{"formula": "Ca3Tl", "sg": "Fm-3m", "xc": "r2SCAN", "unit cell volume [Å³]": 521.6, "number of atoms in the cell": 16, "volume per atom [Å³]": 32.60}
{"formula": "iron cobalt boride FeCoB", "sg": "Fmmm", "xc": "r2SCAN", "unit cell volume (24 atoms) [Å³]": 211.9, "volume per atom [Å³]": 8.830}